Calculated properties

Crystal, Symmetry, Case, Functional, Result
monoclinic MgSiAsP, "Cc, no. 9", Fe-for-Mg substitution, r2SCAN with HSE06 band edges, transition level above valence band (+1/0) 0.41 eV; transition level below conduction band (+1/0) 1.46 eV; transition level above valence band (0/-1) 1.65 eV; transition level below conduction band (0/-1) 0.21 eV
tetragonal Zn5Sc3, "I4/mmm, no. 139", -, r²SCAN, mean interband ε2 from 800 to 2500 nm 39